DFT results

Within HSE06, tetragonal WSi2 (I4/mmm) is found to have a unit cell volume (Z = 2) of 80.16 Å³. Ta₄AlC₃ MAX phase was studied in SCAN, where its conventional cell volume (Z = 2) equals 200.6 Å³.